{"formula": "Mg₂Ni₃Sn₃", "sg": "P6₃/mcm", "xc": "r2SCAN", "average Mg Bader charge [e]": 1.58, "average Ni Bader charge [e]": -0.98, "average Sn Bader charge [e]": -0.07}
{"formula": "BaRuIrSi₂", "sg": "I-4m2", "xc": "r2SCAN", "average Ba Bader charge [e]": 1.30, "average Ru Bader charge [e]": -0.87, "average Ir Bader charge [e]": -1.71, "average Si Bader charge [e]": 0.64}
{"formula": "Ra₂Ce₂O₅", "sg": "Pbam", "xc": "r²SCAN+U", "average Ra Bader charge [e]": 1.54, "average Ce Bader charge [e]": 2.00, "average O Bader charge [e]": -1.42}
{"formula": "Ag₂SnAsTe₄", "sg": "P2/m", "xc": "r²SCAN+rVV10", "average Ag Bader charge [e]": 0.19, "average Sn Bader charge [e]": 0.75, "average As Bader charge [e]": 0.18, "average Te Bader charge [e]": -0.33}
{"formula": "Ba₃Gd₂O₅Br₂", "sg": "I4/mmm", "xc": "r2SCAN", "average Ba Bader charge [e]": 1.55, "average Gd Bader charge [e]": 2.05, "average O Bader charge [e]": -1.43, "average Br Bader charge [e]": -0.79}
{"formula": "C16H24CoN6O12", "sg": "P-1", "xc": "r²SCAN+rVV10", "average N Bader charge [e]": -1.31, "average H Bader charge [e]": 0.26, "average Co Bader charge [e]": 1.43, "average C Bader charge [e]": 0.95, "average O Bader charge [e]": -1.25}
{"formula": "CaAu₂Zn₂Ga₂", "sg": "R-3m", "xc": "r2SCAN", "average Ca Bader charge [e]": 1.43, "average Au Bader charge [e]": -1.29, "average Zn Bader charge [e]": 0.40, "average Ga Bader charge [e]": 0.18}
{"formula": "GaAl₁₄Ge", "sg": "Amm2", "xc": "r2SCAN", "average Ga Bader charge [e]": -0.66, "average Al Bader charge [e]": 0.13, "average Ge Bader charge [e]": -1.14}
{"formula": "Y3InB", "sg": "Pm-3m", "xc": "r2SCAN", "average Y Bader charge [e]": 1.54, "average In Bader charge [e]": -2.24, "average B Bader charge [e]": -2.37}
{"formula": "ScMg₂Zr", "sg": "P4/mmm", "xc": "r2SCAN", "average Sc Bader charge [e]": 0.96, "average Zr Bader charge [e]": -2.12}
{"formula": "Cm(HF)(BF4)2F", "sg": "P21/m", "xc": "r2SCAN", "average QTAIM charge on Cm [e]": 2.44, "average B Bader charge [e]": 2.53, "average H Bader charge [e]": 0.77, "average F Bader charge [e]": -0.83}
{"formula": "Hf₂Rh₅Sn", "sg": "Pbam", "xc": "r2SCAN", "average Hf Bader charge [e]": 1.77, "average Rh Bader charge [e]": -0.80, "average Sn Bader charge [e]": 0.46}
{"formula": "Ba₂Au₇Al₁₂", "sg": "P-6", "xc": "r2SCAN", "average Ba Bader charge [e]": 1.20, "average Au Bader charge [e]": -3.00, "average Al Bader charge [e]": 1.55}
{"formula": "C₈H₁₆Au₂N₈Zn", "sg": "C2/m", "xc": "r²SCAN+rVV10", "average Zn Bader charge [e]": 1.29, "average Au Bader charge [e]": 0.29, "average C Bader charge [e]": 0.59, "average N Bader charge [e]": -1.27, "average H Bader charge [e]": 0.22}
{"formula": "Sc₆Al₂N", "sg": "Fm-3m", "xc": "r2SCAN", "average Sc Bader charge [e]": 1.27, "average Al Bader charge [e]": -2.37, "average N Bader charge [e]": -2.13}
{"formula": "MgZr₄Ir₅", "sg": "P4/mmm", "xc": "r2SCAN", "average Mg Bader charge [e]": 1.61, "average Zr Bader charge [e]": 1.75, "average Ir Bader charge [e]": -1.72}
{"formula": "KNbOCl4", "sg": "C2", "xc": "r²SCAN+rVV10", "average K Bader charge [e]": 0.87, "average Nb Bader charge [e]": 2.60, "average O Bader charge [e]": -1.04, "average Cl Bader charge [e]": -0.60}
{"formula": "Fr₂RbBiF₆", "sg": "P2₁/c", "xc": "r2SCAN", "average Fr Bader charge [e]": 0.93, "average Rb Bader charge [e]": 0.90, "average Bi Bader charge [e]": 2.20, "average F Bader charge [e]": -0.83}
{"formula": "CuNbF₆", "sg": "Fm-3m", "xc": "r2SCAN", "average Cu Bader charge [e]": 1.02, "average Nb Bader charge [e]": 3.09, "average F Bader charge [e]": -0.69}
{"formula": "Sc₉Ga₃O₂", "sg": "P-3m1", "xc": "r2SCAN", "average Sc Bader charge [e]": 1.22, "average Ga Bader charge [e]": -2.38, "average O Bader charge [e]": -1.61}
{"formula": "YTiCo", "sg": "P4/nmm", "xc": "r2SCAN", "average Y Bader charge [e]": 1.36, "average Ti Bader charge [e]": 0.98, "average Co Bader charge [e]": -2.33}
{"formula": "Sc6In2B", "sg": "Fm-3m", "xc": "r2SCAN", "average Sc Bader charge [e]": 1.31, "average In Bader charge [e]": -2.36, "average B Bader charge [e]": -2.54}
{"formula": "Ba₅(AsO₄)₃Cl apatite", "xc": "r2SCAN", "average Ba Bader charge [e]": 1.66, "average As Bader charge [e]": 2.77, "average O Bader charge [e]": -1.31, "average Cl Bader charge [e]": -0.82}
{"formula": "RbAgPuSeS₂", "sg": "P2₁/m", "xc": "r²SCAN+rVV10", "average Rb Bader charge [e]": 0.82, "average Ag Bader charge [e]": 0.24, "average Pu Bader charge [e]": 1.91, "average Se Bader charge [e]": -0.78, "average S Bader charge [e]": -1.09}
{"formula": "GaPTeSe₃", "sg": "P1", "xc": "r²SCAN+rVV10", "average Ga Bader charge [e]": 0.94, "average P Bader charge [e]": 0.32, "average Te Bader charge [e]": -0.04, "average Se Bader charge [e]": -0.41}
{"formula": "Cu4Au3Zn4", "sg": "Immm", "xc": "r2SCAN", "average Cu Bader charge [e]": 0.03, "average Au Bader charge [e]": -0.60, "average Zn Bader charge [e]": 0.42}
{"formula": "NiIr4In5", "sg": "P4/mmm", "xc": "r2SCAN", "average Ni Bader charge [e]": -0.34, "average Ir Bader charge [e]": -0.91, "average In Bader charge [e]": 0.80}
{"formula": "RbGd₂AgS₄", "sg": "Cmcm", "xc": "r²SCAN+rVV10", "average Rb Bader charge [e]": 0.81, "average Ag Bader charge [e]": 0.27, "average Gd Bader charge [e]": 1.93, "average S Bader charge [e]": -1.23}
{"formula": "La₅PtZn₄", "sg": "P4/mmm", "xc": "r2SCAN", "average La Bader charge [e]": 1.21, "average Pt Bader charge [e]": -1.72, "average Zn Bader charge [e]": -1.09}
{"formula": "Zr₆In₂ON", "sg": "I4/mmm", "xc": "r2SCAN", "average Zr Bader charge [e]": 1.07, "average In Bader charge [e]": -1.39, "average O Bader charge [e]": -1.55, "average N Bader charge [e]": -2.06}
{"formula": "C₇H₆AgN₅", "sg": "P2₁/c", "xc": "r²SCAN+rVV10", "average Ag Bader charge [e]": 0.58, "average C Bader charge [e]": 0.20, "average N Bader charge [e]": -0.62, "average H Bader charge [e]": 0.19}
{"formula": "TiV₅Ru₆", "sg": "Immm", "xc": "r2SCAN", "average Ti Bader charge [e]": 1.45, "average V Bader charge [e]": 1.11, "average Ru Bader charge [e]": -1.16}